Computed values

ordered InP0.5As0.5 in Pm by PBEsol → formation energy from the elements -0.19 eV/atom
Bi2O6S in C2/c by HSE06 with spin-orbit coupling → theoretical band-gap energy 3.37 eV
Al4Ga4Mn4Y in I4/mmm by r2SCAN → formation energy from the elements -0.34 eV/atom
sodium zinc orthophosphate in I-4 by r2SCAN → electric field gradient Vzz at Na 1.15 ×10²¹ V/m², Na-site field-gradient asymmetry parameter 0.00, absolute value of the nuclear quadrupole coupling constant of sodium 2.89 MHz, Na NQR frequency ν_NQR (highest line) 1.45 MHz, electric field gradient Vzz at Zn 2.45 ×10²¹ V/m², Zn-site field-gradient asymmetry parameter 0.00
Ba8Bi5Br in I-4 by r2SCAN+rVV10 → theoretical Eg^dir 1.03 eV, theoretical band gap in the presence of spin-orbit coupling 0.61 eV
BaO6Te2 in Cmcm, at T = 300 K by r2SCAN → median speed of the phonons responsible for heat conduction along the hardest heat-flow direction 2.0 km/s, median lifetime of phonons carrying heat along the worst-conducting direction 7.4 ps
BePZr2 in P2_1/m by r2SCAN → formation energy from the elements -1.04 eV/atom
As2O6Pb in P-31m, native As interstitial, growth conditions giving the lowest defect formation energy by r2SCAN with HSE06 band edges → E_f(q = +3, EF = E_VBM) -0.37 eV, E_f(q = +2, EF = E_VBM) 1.21 eV, E_f(q = +1, EF = E_VBM) 2.58 eV, E_f(q = 0, EF = E_VBM) 4.86 eV, E_f(q = -1, EF = E_VBM) 7.68 eV